Computed values

[r2SCAN+rVV10] UScCl6 (#12): ΔE_hull = 89 meV atom⁻¹, cohesive energy E_c = 4.61 eV atom⁻¹, calculated density = 3.73 g/cm^3, ΔE_f with SOC = -2.324 eV atom⁻¹
[PBEsol] Cu7Al3 (#8): E_f = -0.12 eV atom⁻¹
[HSE06] elemental silicon, Vac_Si–Te_Si: pairing energy for p-type limit, E_F = E_v (isolated defects minus complex) = 1.59 eV, pairing energy for E_F = E_v + E_g/2 (isolated defects minus complex) = 2.46 eV, pairing energy for neutral defects (isolated defects minus complex) = 3.06 eV
[r2SCAN+rVV10] Sn(100) deposited on polar orthorhombic hafnia-structured HfO2(110) (remark: this method failed a lab check: a work of adhesion's change between two substrates): separation work = 0.870 J/m2, work of adhesion W_ad (at most 2γ_metal) = 0.872 J/m2, contact angle = 62.1 degrees
[r2SCAN+rVV10] SrCaMg (P4/nmm): volume = 38.9 Å³/atom
[r2SCAN] CuYS2 (#10): electron Fröhlich parameter α_e = 0.834, polaron binding energy E_pol (electron) = 30 meV, polaron effective mass m*_p (electron) = 0.54 m0, Frohlich coupling strength for holes = 1.00, polaron binding energy for holes = 36 meV, polaronic hole mass = 0.78 m0
[r2SCAN] rhodochrosite (manganous carbonate) (#167): cell length a = 4.775 Å, lattice constant c = 15.51 Å; vs observed: a = 4.777, c = 15.664 Å (calcite type (rhodochrosite), 299 K, X-ray diffraction)
[r2SCAN] Ta3Se (#129), wavelength: 633, thickness: 10: CIE 1976 colour parameter b* = 9, chroma √(a*² + b*²) = 9, integrated solar absorptance A_sol of an optically flat surface = 44 %, T_vis (daylight, 10 nm thick film) = 32 %, hyperbolic bandwidth = 0.01 eV, reflectivity difference ΔR between polarisations at λ = 633 nm = 11 points
[r2SCAN+U shifted to the HSE06 gap] LaCr2AmO6 (Pmc21): long-wavelength refractive index = 2.17, optical dielectric constant = 4.70, real part of the complex refractive index at 589 nm = 2.22, zero-frequency electronic birefringence Δn(0) = 0.024, birefringence Δn at 589 nm = 0.039, reciprocal dispersive power = 24
[r2SCAN] GaPt4Mg3 (#139): plasma energy = 6.59 eV, Fermi velocity v_F (rms) = 11.8 ×10⁵ m/s, electrical resistivity times electron MFP = 13.8 ×10⁻¹⁶ Ω m², minimum unscreened plasma frequency = 5.96 eV, maximum plasma frequency = 7.70 eV, ρλ along the most favorable axis = 10.0 ×10⁻¹⁶ Ω m²
[GFN1-xTB (tight binding)] Be5Se2Te3 (I-4m2): minimum optical phonon frequency ω_min at the Γ point (imaginary modes negative) = 83.56 cm⁻¹
[r2SCAN+rVV10] Rh(100)–ML Bi2Se3 interface (remark: the sheet didn't stay whole): energy per unit area to separate the interface into unrelaxed slabs = 3.685 J/m2, interfacial spacing = 1.792 Å, contact work function = 5.217 eV, vacuum level change (sheet-covered minus bare surface) = -0.220 eV